Formula	Space group	Functional	Real permittivity ε′ at 633 nm	Imaginary dielectric function ε2(633 nm)
tetragonal YSbTe	I4/mmm, tetragonal	r²SCAN+rVV10	4.8	6.2
Mg4RhPtGe2	P-6m2	r²SCAN	3.4	18
tetragonal Sc2ZrInN	P4/mmm, tetragonal	r²SCAN	16	26
orthorhombic SrCa2Zn4	Immm, orthorhombic	r²SCAN	-14	8.7
tetragonal Lu4AsS3	I4/mmm, tetragonal	r²SCAN	-4.0	1.7
BaAg2	P6/mmm	r²SCAN	-7.7	12
Y3ScIn4	P4/mmm	r²SCAN	-2.7	24
hexagonal SrZn2Ga3	P6/mmm, hexagonal	r²SCAN	-9.3	21
Ba3In4Sn2	C2/m	r²SCAN	3.8	19
tetragonal Y2Ta2GeSi	P4mm, tetragonal	r²SCAN	6.8	19
hexagonal Ta4AuC3	P63/mmc, hexagonal	r²SCAN	1.2	22
tetragonal Sc2AlGe2	P4/mbm, tetragonal	r²SCAN	9.9	25
tetragonal Sc5Ru4Pt	P4/mmm, tetragonal	r²SCAN	1.6	11
triclinic AcPd4H6	P1, triclinic	r²SCAN	3.8	10
orthorhombic Pd4Sn	Fdd2, orthorhombic	r²SCAN	-6.4	18
hexagonal BaPtCu	P-6m2, hexagonal	r²SCAN	8.2	11